Computed values

Within r²SCAN, Sr2Cu9Al (space group Cmmm) is found to have a Bader partial charge averaged over Sr sites of 1.33 e, a Bader partial charge averaged over Cu sites of -0.41 e and a Bader partial charge averaged over Al sites of 1.07 e.